DFT results

| crystal | symmetry | method | states at the Fermi level per eV per atom of its element (Ti 3d) | states at the Fermi level per eV per atom of its element (Zn 3d) | states at the Fermi level per eV per atom of its element (Ga 4s) | states at the Fermi level per eV per atom of its element (Ga 4p) |
|---|---|---|---|---|---|---|
| Ga3TiZn3 | R-3m, #166 | r2SCAN | 0.98 | 0.009 | 0.019 | 0.19 |